Calculated properties

- Si3Ta2W [Cmcm, #63]: DFT (PBEsol) volume of the unit cell (24 atoms) 382.5 Å³
- HfNi10Sr [Pmmm, #47]: r2SCAN meta-GGA volume of the unit cell (Z = 1) 158.9 Å³
- AlGa2In5P3Sb5 [Pm, #6]: SevenNet-l3i5 (machine-learned potential) volume of the unit cell 482.0 Å³, number of formula units Z 1
- BiSe2Y3 [P-3m1, #164]: r2SCAN+rVV10 volume of the unit cell (6 atoms) 155.8 Å³
- Li7Ag32AuF40 [P2]: r2SCAN meta-GGA volume of the unit cell (Z = 1) 1050 Å³
- BCl4K [Ama2, #40]: DFT (PBE) volume of the unit cell 702.0 Å³, number of atoms in the cell 24
- CaSe8Sr3 [P2, #3]: DFT (PBEsol) volume of the unit cell 326.4 Å³, number of atoms in the cell 12
- CInZr2 [R3m, #160]: r2SCAN+SOC volume of the unit cell (hexagonal axes) 220.8 Å³, number of atoms in the cell 12
- AlHTi3 [Pm-3m, #221]: r2SCAN meta-GGA volume of the unit cell (Z = 1) 67.15 Å³, volume per atom 13.43 Å³
- FeN6P3 [P-62c, #190]: r2SCAN+rVV10 volume of the unit cell (20 atoms) 232.8 Å³, volume per atom 11.64 Å³
- HgNi [Pm-3m, #221]: vdW-DF2 volume of the unit cell 35.44 Å³, number of atoms in the cell 2, volume per atom 17.72 Å³
- AuBa2Cu [R3m, #160]: HSE06 hybrid DFT volume of the unit cell (hexagonal axes, Z = 3) 470.5 Å³
- CoLiN [Pmn21, #31]: SevenNet-0 (machine-learned potential) volume of the unit cell (6 atoms) 57.34 Å³
- BeNi2Si [P4/mmm]: HSE06 hybrid DFT volume of the unit cell (4 atoms) 39.26 Å³
- LaNb7O19 [P321, #150]: r2SCAN meta-GGA volume of the unit cell (Z = 2) 681.5 Å³
- Cd2Pb3VZn [C2/m, #12]: r2SCAN meta-GGA (remark: not the ground state) volume of the unit cell 353.0 Å³, number of atoms in the cell 14
- Co2(SeO3)Cl2 [P21/m]: r2SCAN+U+rVV10 volume of the unit cell 253.6 Å³, number of atoms in the cell 16
- GeMg3O [Pm-3m, #221]: r2SCAN meta-GGA volume of the unit cell (Z = 1) 73.99 Å³
- L12 Ag3Au: EAM (force field) volume of the unit cell 67.24 Å³, number of atoms in the cell 4
- Ag3GaIn8 [P422, #89]: DFT (PBEsol) volume of the unit cell 264.5 Å³, number of atoms in the cell 12
- HgCdS2 [P63mc]: DFT-LDA volume of the unit cell 196.8 Å³, number of atoms in the cell 8
- CaLaSi2H2 [Amm2]: DFT (PBEsol) volume of the unit cell 198.4 Å³, number of formula units Z 2
- Cd3Zn2S5 [I-4m2]: DFT-LDA volume of the unit cell 430.1 Å³, number of formula units Z 2
- MoNb [Pm-3m, #221]: DFT (PBEsol) volume of the unit cell (Z = 1) 32.58 Å³, volume per atom 16.29 Å³